Calculated properties

When SnBa3P4 in Pnma is calculated with r²SCAN+rVV10, the E above hull is 37 meV/atom, the E_coh is 4.07 eV per atom, the theoretical density is 4.63 g/cm³ and the formation energy with SOC is -1.024 eV per atom.

When Y3VO8H3 in P2_1/m is calculated with r²SCAN+U, the E above hull is 0.0 meV/atom and the theoretical density is 4.59 g/cm³.

When NpBr4F in I4/m is calculated with r²SCAN+rVV10, the E above hull is 63 meV/atom, the E_coh is 3.72 eV per atom, the theoretical density is 5.05 g/cm³ and the formation energy with SOC is -1.786 eV per atom.

We ran r²SCAN+rVV10 on C6H18MnN4Se3Sn in P-1 and found that its E above hull is 74 meV/atom, its E_coh is 3.97 eV per atom, its theoretical density is 2.67 g/cm³ and its formation energy with SOC is -0.260 eV per atom.